Calculated properties

| Compound | Symmetry | Method | Result |
|---|---|---|---|
| BaAlGe | P63/mmc | r2SCAN | Ba 5p orbital occupancy per atom 6.0; Ba 5p-band center vs. EF (occupied states) -13.84 eV; Al 3p orbital occupancy per atom 2.5; Al 3p-band center vs. EF (occupied states) -3.09 eV; Ge 4s orbital occupancy per atom 1.3; Ge 4s-band center vs. EF (occupied states) -9.07 eV |
| orthorhombic C10H10BCl2F4Mo | Pmmn, orthorhombic | r2SCAN+rVV10 | Mo 4d orbital occupancy per atom 4.2; VBM-referenced center of mass of the occupied Mo 4d partial DOS -2.66 eV; B 2p orbital occupancy per atom 0.8; VBM-referenced center of mass of the occupied B 2p partial DOS -6.40 eV; C 2p orbital occupancy per atom 2.8; VBM-referenced center of mass of the occupied C 2p partial DOS -5.22 eV |